Calculated properties

At the PBEsol level, In3Ga2P2Sb3 (R3m, rhombohedral) shows a cell volume V (hexagonal axes, 30 atoms) of 855.1 Å³. According to PBE, Hf4C3N (Pm-3m, cubic) has a unit-cell volume (8 atoms) of 98.99 Å³ and a volume per atom of 12.37 Å³. At the LDA level, ScNi3Al4 intermetallic (Im-3m, cubic) shows a unit cell volume of 210.2 Å³, a number of atoms in the cell of 16 and a volume per atom of 13.14 Å³. At the PBE+D3(BJ) level, CuSe (copper selenide) (P6_3/mmc, hexagonal) shows a unit-cell volume (4 atoms) of 65.41 Å³. At the r²SCAN+rVV10 level, HfZrPtS6 (hafnium zirconium platinum sulfide) (Cm, monoclinic) shows a cell volume V of 384.8 Å³, a number of formula units Z of 2 and a volume per atom of 21.38 Å³. According to PBEsol, Ti2PtGe2 (P4/mbm) has a cell volume of 154.3 Å³ and a number of formula units Z of 2. At the r2SCAN level, SrLaTiN3 (strontium lanthanum titanium nitride) (P4/nmm, tetragonal) shows a unit cell volume (12 atoms) of 191.3 Å³. At the r²SCAN+rVV10 level, delta-AuSn (P63/mmc) shows a conventional cell volume of 90.44 Å³ and a number of atoms in the cell of 4. At the r2SCAN level, La3RuAl3Ge2 (lanthanum ruthenium aluminum germanide) (P-62m, hexagonal) shows a unit cell volume of 203.1 Å³, a number of atoms in the cell of 9 and a volume per atom of 22.57 Å³. At the PET-OMat-S (machine-learned potential) level, FeVO4 (Cmcm) (remark: not the ground state) shows a unit cell volume (24 atoms) of 298.8 Å³. At the PET-OMAD-S (machine-learned potential) level, ScIn3AlGaN6 (Cm, monoclinic) shows a unit cell volume of 328.3 Å³ and a number of formula units Z of 2. At the r²SCAN+rVV10 level, ZrZnBi2 intermetallic (I4/mmm, tetragonal) shows a volume of the conventional unit cell (16 atoms) of 404.6 Å³. According to HSE06, CdHgTe2 (cadmium mercury telluride) (P3m1, trigonal) has a conventional cell volume of 141.5 Å³ and a number of formula units Z of 1. At the PBE level, fluorite-type SnO2 (Fm-3m, cubic) shows a cell volume V of 140.8 Å³, a number of formula units Z of 4 and a volume per atom of 11.74 Å³. At the rev-vdW-DF2 level, Sc2Ge2Te5 (P-3m1) shows a conventional cell volume (Z = 1) of 256.7 Å³. At the r2SCAN level, Sc3Te2Se (P-3m1, trigonal) shows a unit cell volume of 143.1 Å³ and a number of formula units Z of 1. According to PBEsol, LaScS2 (lanthanum scandium sulfide) (R3m, rhombohedral) has a cell volume (hexagonal axes) of 249.1 Å³, a number of formula units Z of 3 and a volume per atom of 20.76 Å³. According to r2SCAN, LaAu2ZnGa2 intermetallic (P-3m1, trigonal) has a unit cell volume (Z = 1) of 120.2 Å³. At the r²SCAN+D4 level, Cd2Te3I4 (P-3m1, trigonal) shows a unit-cell volume of 325.7 Å³, a number of atoms in the cell of 9 and a volume per atom of 36.19 Å³. At the r2SCAN level, In2Se2S (I4_1md, tetragonal) shows a cell volume (Z = 4) of 681.0 Å³. According to HSE06, CdZn3Se4 (P-43m) has a unit cell volume of 196.2 Å³ and a number of formula units Z of 1. At the PET-OMat-S+D3(BJ) (machine-learned potential) level, NaAgCl2 (sodium silver chloride) (R3m, rhombohedral) shows a unit-cell volume (hexagonal axes) of 328.1 Å³, a number of formula units Z of 3 and a volume per atom of 27.35 Å³. At the r2SCAN level, CsBiP2Se6 (Pc, monoclinic) shows a volume of the conventional unit cell (20 atoms) of 653.8 Å³. At the r²SCAN+rVV10 level, LaNiZnGe2 (lanthanum nickel zinc germanide) (I-4m2, tetragonal) shows a unit cell volume of 179.5 Å³, a number of atoms in the cell of 10 and a volume per atom of 17.95 Å³.